Calculated properties

We ran r²SCAN+U, of the electrons alone, at long wavelengths on rhombohedral HfV<sub>2</sub>O<sub>7</sub> (hafnium pyrovanadate) [R-3, no. 148] and found that its n is 1.965 and its refractive index anisotropy (Δn) is 0.001.

When orthorhombic Ru<sub>2</sub>Rh<sub>4</sub>CoCu [C222, no. 21] is calculated with DFT-PBEsol, the polycrystalline shear wave velocity is 3.455 km s⁻¹ and the Debye temperature from elastic constants is 489.0 K.